Simulation summary

| Crystal | Symmetry | Theory | BSE binding energy of the lowest singlet exciton [eV] | E(first bright exciton) − E(S<sub>1</sub>) [meV] | Singlet–triplet energy gap ΔE<sub>ST</sub> [meV] |
|---|---|---|---|---|---|
| zavaritskite (bismuthyl fluoride) | No. 129 | the Bethe-Salpeter equation (on r²SCAN's bands) | 0.285 | 241 | 52.3 |